Computed values

Formula; Symmetry; Functional; Unit cell volume [Å³]; Number of formula units Z
Mg8Hg7Zn16SnS32; P-42m, no. 111; r2SCANh; 1404; 1